Simulation summary

At the DFT-r2SCAN level, Pd$_9$Ga$_2$Bi (No. 123) shows an E_above_hull of 32 meV/atom, a cohesive energy E$_c$ of 4.13 eV/atom, an electronic DOS g(E$_F$) of 0.68 per eV per atom, an unenhanced Sommerfeld coefficient γ of 19.2 mJ/(mol K²), a theoretical density of 11.67 g/cm3 and a formation enthalpy with spin-orbit coupling of -0.370 eV/atom.
At the DFT-r2SCAN level, Ca3Ni2Si7 (Cmmm) shows an E_above_hull of 138 meV/atom, a cohesive energy E$_c$ of 4.40 eV/atom, an electronic DOS g(E$_F$) of 0.44 per eV per atom, an unenhanced Sommerfeld coefficient γ of 12.5 mJ/(mol K²) and a theoretical density of 3.55 g/cm3.
According to DFT-r2SCAN, Y$_2$MnInC (No. 123) has an E_above_hull of 0.0 meV/atom, a cohesive energy E$_c$ of 4.82 eV/atom, an electronic DOS g(E$_F$) of 0.38 per eV per atom, an unenhanced Sommerfeld coefficient γ of 4.55 mJ/(mol K²) and a theoretical density of 5.92 g/cm3.
At the DFT-r2SCAN level, LiNdSn$_2$ (No. 63) (remark: 4f levels left out) shows an E_above_hull of 30 meV/atom, an electronic DOS g(E$_F$) of 0.26 per eV per atom, an unenhanced Sommerfeld coefficient γ of 2.40 mJ/(mol K²), a theoretical density of 6.64 g/cm3 and a formation enthalpy with spin-orbit coupling of -0.639 eV/atom.
According to DFT-r2SCAN, CaZn$_2$Si$_2$ (No. 129) has an E_above_hull of 48 meV/atom, a cohesive energy E$_c$ of 3.17 eV/atom, an electronic DOS g(E$_F$) of 0.16 per eV per atom, an unenhanced Sommerfeld coefficient γ of 1.95 mJ/(mol K²) and a theoretical density of 4.21 g/cm3.
At the DFT-r2SCAN level, Ca3Pd2Si2 (Pbcm) shows an E_above_hull of 0.0 meV/atom, a cohesive energy E$_c$ of 4.19 eV/atom, an electronic DOS g(E$_F$) of 0.30 per eV per atom, an unenhanced Sommerfeld coefficient γ of 5.04 mJ/(mol K²) and a theoretical density of 4.28 g/cm3.
At the DFT-r2SCAN level, Tl$_2$Mn$_2$ZrSe$_4$ (No. 12) shows an E_above_hull of 57 meV/atom, a cohesive energy E$_c$ of 3.84 eV/atom, an electronic DOS g(E$_F$) of 0.11 per eV per atom, an unenhanced Sommerfeld coefficient γ of 2.25 mJ/(mol K²), a theoretical density of 6.90 g/cm3 and a formation enthalpy with spin-orbit coupling of -0.869 eV/atom.
At the DFT-r2SCAN level, Ba$_2$CaMnN$_4$ (No. 61) shows an E_above_hull of 0.0 meV/atom, a cohesive energy E$_c$ of 4.48 eV/atom, an electronic DOS g(E$_F$) of 0.30 per eV per atom, an unenhanced Sommerfeld coefficient γ of 5.76 mJ/(mol K²) and a theoretical density of 5.01 g/cm3.
At the DFT-r2SCAN level, MgMnZn$_4$ (No. 216) shows an E_above_hull of 14 meV/atom, a cohesive energy E$_c$ of 1.93 eV/atom, an electronic DOS g(E$_F$) of 0.22 per eV per atom, an unenhanced Sommerfeld coefficient γ of 3.18 mJ/(mol K²) and a theoretical density of 6.23 g/cm3.
At the DFT-r2SCAN level, La$_5$NS$_4$ (No. 166) shows an E_above_hull of 24 meV/atom, a cohesive energy E$_c$ of 5.86 eV/atom, an electronic DOS g(E$_F$) of 0.45 per eV per atom, an unenhanced Sommerfeld coefficient γ of 10.6 mJ/(mol K²) and a theoretical density of 5.80 g/cm3.
According to DFT-r2SCAN, SrCaPdAu (No. 38) has an E_above_hull of 13 meV/atom, a cohesive energy E$_c$ of 3.60 eV/atom, an electronic DOS g(E$_F$) of 0.40 per eV per atom, an unenhanced Sommerfeld coefficient γ of 3.80 mJ/(mol K²), a theoretical density of 6.80 g/cm3 and a formation enthalpy with spin-orbit coupling of -0.745 eV/atom.
At the DFT-r2SCAN level, Ru$_2$WAl (No. 123) shows an E_above_hull of 45 meV/atom, a cohesive energy E$_c$ of 6.45 eV/atom, an electronic DOS g(E$_F$) of 0.52 per eV per atom, an unenhanced Sommerfeld coefficient γ of 4.92 mJ/(mol K²), a theoretical density of 12.29 g/cm3 and a formation enthalpy with spin-orbit coupling of -0.404 eV/atom.
According to DFT-r2SCAN, Ba$_2$Zn$_{17}$ (No. 166) has an E_above_hull of 75 meV/atom, a cohesive energy E$_c$ of 1.69 eV/atom, an electronic DOS g(E$_F$) of 0.34 per eV per atom, an unenhanced Sommerfeld coefficient γ of 15.4 mJ/(mol K²) and a theoretical density of 6.93 g/cm3.
At the DFT-r2SCAN level, Pr$_3$Tl$_5$ (No. 63) (remark: 4f levels left out) shows an E_above_hull of 0.0 meV/atom, an electronic DOS g(E$_F$) of 0.54 per eV per atom, an unenhanced Sommerfeld coefficient γ of 10.16 mJ/(mol K²), a theoretical density of 10.33 g/cm3 and a formation enthalpy with spin-orbit coupling of -0.550 eV/atom.
According to DFT-r2SCAN, SrAu$_2$In$_3$ (No. 12) has an E_above_hull of 48 meV/atom, a cohesive energy E$_c$ of 3.16 eV/atom, an electronic DOS g(E$_F$) of 0.38 per eV per atom, an unenhanced Sommerfeld coefficient γ of 5.40 mJ/(mol K²), a theoretical density of 9.11 g/cm3 and a formation enthalpy with spin-orbit coupling of -0.533 eV/atom.
At the DFT-r2SCAN level, La6MgCu2 (Immm) shows an E_above_hull of 39 meV/atom, a cohesive energy E$_c$ of 3.74 eV/atom, an electronic DOS g(E$_F$) of 1.07 per eV per atom, an unenhanced Sommerfeld coefficient γ of 22.68 mJ/(mol K²) and a theoretical density of 5.81 g/cm3.
According to DFT-r2SCAN, La5Rh4Si10 (P4/mbm) has an E_above_hull of 160 meV/atom, a cohesive energy E$_c$ of 5.43 eV/atom, an electronic DOS g(E$_F$) of 0.48 per eV per atom, an unenhanced Sommerfeld coefficient γ of 21.3 mJ/(mol K²) and a theoretical density of 6.18 g/cm3.
According to DFT-r2SCAN, ScPd$_{14}$Cu (No. 123) has an E_above_hull of 14 meV/atom, a cohesive energy E$_c$ of 4.32 eV/atom, an electronic DOS g(E$_F$) of 1.18 per eV per atom, an unenhanced Sommerfeld coefficient γ of 44.3 mJ/(mol K²) and a theoretical density of 11.12 g/cm3.
According to r2SCAN+U, CuFeAtO$_6$ (No. 102) has an E_above_hull of 114 meV/atom, an electronic DOS g(E$_F$) of 0.18 per eV per atom, an unenhanced Sommerfeld coefficient γ of 3.78 mJ/(mol K²), a theoretical density of 6.88 g/cm3 and a formation enthalpy with spin-orbit coupling of -0.638 eV/atom.
According to DFT-r2SCAN, Co$_5$Pt (No. 65) has an E_above_hull of 37 meV/atom, a cohesive energy E$_c$ of 4.93 eV/atom, an electronic DOS g(E$_F$) of 0.68 per eV per atom, an unenhanced Sommerfeld coefficient γ of 9.60 mJ/(mol K²), a theoretical density of 11.54 g/cm3 and a formation enthalpy with spin-orbit coupling of -0.040 eV/atom.
At the DFT-r2SCAN level, Na8VAs4 (Fd-3m) shows an E_above_hull of 0.0 meV/atom, a cohesive energy E$_c$ of 2.49 eV/atom, an electronic DOS g(E$_F$) of 0.17 per eV per atom, an unenhanced Sommerfeld coefficient γ of 5.1 mJ/(mol K²) and a theoretical density of 2.79 g/cm3.
According to DFT-r2SCAN, La2CoIr3Ge4 (P-4m2) has an E_above_hull of 35 meV/atom, a cohesive energy E$_c$ of 5.71 eV/atom, an electronic DOS g(E$_F$) of 0.55 per eV per atom, an unenhanced Sommerfeld coefficient γ of 13.0 mJ/(mol K²), a theoretical density of 10.8 g/cm3 and a formation enthalpy with spin-orbit coupling of -0.753 eV/atom.
Measurements on CaCu (α, Pnma) find a density of 3.52 g/cm³ (X-ray diffraction). According to DFT-r2SCAN, β-CaCu has an E_above_hull of 0.0 meV/atom, a cohesive energy E$_c$ of 3.10 eV/atom, an electronic DOS g(E$_F$) of 0.48 per eV per atom, an unenhanced Sommerfeld coefficient γ of 2.24 mJ/(mol K²) and a theoretical density of 3.65 g/cm3.
According to DFT-r2SCAN, ScPtZn$_4$ (No. 191) has an E_above_hull of 47 meV/atom, a cohesive energy E$_c$ of 3.10 eV/atom, an electronic DOS g(E$_F$) of 0.40 per eV per atom, an unenhanced Sommerfeld coefficient γ of 5.70 mJ/(mol K²), a theoretical density of 9.14 g/cm3 and a formation enthalpy with spin-orbit coupling of -0.490 eV/atom.